DFT results

At the r2SCAN meta-GGA level, Ag2GeTeS2 (Cc) shows a density ρ of 5.31 g/cm^3, an energy above the convex hull of competing phases of 50 meV per atom and a cohesive energy of 3.17 eV per atom.
At the r2SCAN+rVV10 level, In2O3-Ga2O3-ZnO-SnO2 glass (17.8 mol% Ga2O3, 16.9 mol% ZnO and 13.6 mol% SnO2, balance In2O3) (remark: a learned potential made the glass) shows a density ρ of 6.510 g/cm^3, an elastic modulus of 117.097 GPa, an avg. CN of cations of 5.320, a mean bond length of 2.090 Å and a formation energy relative to the pure elements of -1.817 eV per atom.
According to r2SCAN+rVV10, NaFeS2 (C2/m) (remark: elastically unstable) has a density ρ of 2.71 g/cm^3.
According to r2SCAN meta-GGA, GaInN2 (Pmn21) has a density ρ of 6.587 g/cm^3, an average nearest-neighbor distance of 1.996 Å, an a of 3.344 Å, a cell parameter along the b axis of 6.770 Å, a unit-cell parameter c of 4.734 Å and an average nearest-neighbor distance at the 4-coordinate Ga site of 1.975 Å.
According to r2SCAN+rVV10, CoSiN2 (I-42d) has a density ρ of 4.79 g/cm^3, an energy above the convex hull of competing phases of 27 meV per atom and a cohesive energy of 5.61 eV per atom.
According to r2SCAN+rVV10, HfTi5N6 (C2/m) has a density ρ of 7.07 g/cm^3, an energy above the convex hull of competing phases of 22 meV per atom, a cohesive energy of 7.00 eV per atom and an electronic DOS g(E_F) of 0.40 per eV per atom.
At the r2SCAN+rVV10 level, KAl2GeAs (Pnma) shows a density ρ of 3.43 g/cm^3, an energy above the convex hull of competing phases of 33 meV per atom and a cohesive energy of 3.51 eV per atom.
At the r2SCAN meta-GGA level, Sc2Ti2O7 (Fd-3m) shows a density ρ of 4.20 g/cm^3 and a cohesive energy of 6.88 eV per atom.